Simulation summary

* Y$_2$Be$_2$SiO$_7$ (P2$_1$), site: Y1: r²SCAN+U ΔSCF, scaled to measurement Ce³⁺ 5d–4f emission energy 2.80 eV
* ZrV$_2$O$_7$ (Pa$\bar{3}$): r²SCAN Fröhlich α (electrons) 2.82, electron-polaron binding energy E$_b$ 215 meV, electron polaron mass 1.7 m_e, mean polar LO phonon energy 73 meV